Computed values

crystal & symmetry & method & ρλ product along the least favorable axis [×10⁻¹⁶ Ω m²] \\
\hline
Sr2Mg2Cu & C2/c & DFT-r2SCAN & 27.6 \\